DFT results

- tetragonal CsAuBr3 perovskite in I4/mmm, holes: r2SCAN with spin–orbit coupling (remark: The undoped crystal's own electrons and holes change the coefficient by 10 μV/K or more up to 10¹⁹ per cm³ at 600 K and up to 10¹⁹ at 900 K, and the second set's often at heavier doping and lower temperature too. Those values hang on the gap, and on giving electrons and holes the same relaxation time. r2SCAN usually makes a gap too narrow. HSE06 gives these bands a gap of 0.72 eV) 300 K Seebeck coefficient when doped to 1e+18 carriers per cubic centimeter 449 μV K⁻¹, 300 K Seebeck coefficient when doped to 1e+19 carriers per cubic centimeter 257 μV K⁻¹, 300 K Seebeck coefficient when doped to 1e+20 carriers per cubic centimeter 101 μV K⁻¹, 300 K Seebeck coefficient when doped to 1e+21 carriers per cubic centimeter 26 μV K⁻¹